First-principles data

At the r2SCAN with HSE06 band edges level, a F-for-O substitution (FO) in trigonal Ba3ZnNb2O9 in P-3m1 (most favourable growth environment for this defect, position 6i, (x, y, z) = (0.17, 0.83, 0.68)) (remark: further charges may be stable) shows a formation energy at the VBM for charge state +1 of -2.75 eV.
At the r2SCAN with HSE06 band edges level, a S vacancy (VS) in orthorhombic Ir2S3 in Pbcn (4c position, (x, y, z) = (0, 0.55, 0.25), growth chemical potentials minimizing the defect's E_form) shows a formation energy at the VBM for charge state 0 of 2.28 eV and a formation energy at the VBM for charge state -2 of 4.92 eV.
At the r2SCAN with HSE06 band edges level, a Cl-for-O substitution (ClO) in orthorhombic Y3AlO6 in Cmc2_1 (4a position (0, 0.45, 0.71), optimal growth conditions for forming this defect) shows a formation energy at the VBM for charge state +1 of -2.01 eV, a formation energy at the VBM for charge state 0 of 3.10 eV and a formation energy at the VBM for charge state -1 of 8.34 eV.
At the r2SCAN with HSE06 band edges level, a Si vacancy (VSi) in tetragonal BeZnSi2As4 in I-4 (Wyckoff site 2b, x = 0, y = 0, z = 0.5, growth conditions minimizing the defect formation energy) (remark: further charges may be stable) shows a formation energy at the VBM for charge state +2 of 1.72 eV, a formation energy at the VBM for charge state +1 of 1.83 eV, a formation energy at the VBM for charge state 0 of 2.13 eV, a formation energy at the VBM for charge state -1 of 3.74 eV, a formation energy at the VBM for charge state -2 of 4.70 eV and a formation energy at the VBM for charge state -3 of 6.05 eV.
According to r2SCAN+rVV10 with HSE06 band edges, Se vacancy in Cd4ZnSe5 in R3m (site 3a at 0 0 0.45, in the growth that favours it most) (remark: further charges may be stable) has a formation energy at the VBM for charge state +2 of -0.41 eV, a formation energy at the VBM for charge state +1 of 1.07 eV and a formation energy at the VBM for charge state 0 of 1.79 eV.
According to r2SCAN with HSE06 band edges, a Be-for-B substitution (BeB) in monoclinic Tm4O4(BO3)Cl in P2_1/c (at the chemical potential limit most favorable to the defect) has a formation energy at the VBM for charge state +1 of 1.45 eV, a formation energy at the VBM for charge state 0 of 2.10 eV and a formation energy at the VBM for charge state -1 of 3.25 eV.
At the r2SCAN with HSE06 band edges level, Ni in an interstitial position (Ni_i) in monoclinic YAl3N4 in Cm (at the chemical potential limit most favorable to the defect) (remark: further charges may be stable) shows a formation energy at the VBM for charge state +4 of -1.22 eV, a formation energy at the VBM for charge state +3 of -1.45 eV, a formation energy at the VBM for charge state +2 of -1.06 eV, a formation energy at the VBM for charge state +1 of 0.19 eV and a formation energy at the VBM for charge state 0 of 1.92 eV.
At the r2SCAN+rVV10 with HSE06 band edges level, a N-for-O substitution (NO) in monoclinic In2MoO4(TeO3)2 in P2_1/c (Wyckoff position 4e (0.08, 0.05, 0.33), at the chemical potential limit most favorable to the defect) shows a formation energy at the VBM for charge state +1 of 3.51 eV, a formation energy at the VBM for charge state 0 of 3.57 eV and a formation energy at the VBM for charge state -1 of 5.07 eV.
According to r2SCAN+rVV10 with HSE06 band edges, Mg vacancy in MgCd3Te4 in I-42m (in the growth that favours it most) (remark: further charges may be stable) has a formation energy at the VBM for charge state +3 of 1.68 eV, a formation energy at the VBM for charge state +2 of 1.58 eV, a formation energy at the VBM for charge state 0 of 1.95 eV, a formation energy at the VBM for charge state -1 of 2.33 eV and a formation energy at the VBM for charge state -2 of 3.22 eV.
According to r2SCAN with HSE06 band edges, a Ni-for-Te substitution (NiTe) in monoclinic CaTe2O5 in P2_1/c (Wyckoff position 4e (0.35, 0.14, 0.49), at the chemical potential limit most favorable to the defect) has a formation energy at the VBM for charge state +2 of 0.31 eV, a formation energy at the VBM for charge state 0 of 2.84 eV, a formation energy at the VBM for charge state -1 of 4.05 eV, a formation energy at the VBM for charge state -2 of 6.42 eV and a formation energy at the VBM for charge state -3 of 11.14 eV.
At the r2SCAN with HSE06 band edges level, an O vacancy (VO) in orthorhombic Zr2WO4(PO4)2 in Pbcn (Wyckoff position 8d at (0.03, 0.17, 0.42), chemical potential limit that minimizes the defect formation energy) (remark: further charges may be stable) shows a formation energy at the VBM for charge state +2 of -3.63 eV, a formation energy at the VBM for charge state +1 of 0.02 eV and a formation energy at the VBM for charge state 0 of 2.62 eV.
At the r2SCAN with HSE06 band edges level, an Al vacancy (VAl) in monoclinic Ca3Al2P4 in C2/c (at the chemical potential limit most favorable to the defect) (remark: further charges may be stable) shows a formation energy at the VBM for charge state +3 of 1.60 eV, a formation energy at the VBM for charge state +2 of 1.79 eV, a formation energy at the VBM for charge state +1 of 1.82 eV, a formation energy at the VBM for charge state 0 of 2.80 eV, a formation energy at the VBM for charge state -1 of 2.98 eV and a formation energy at the VBM for charge state -2 of 4.00 eV.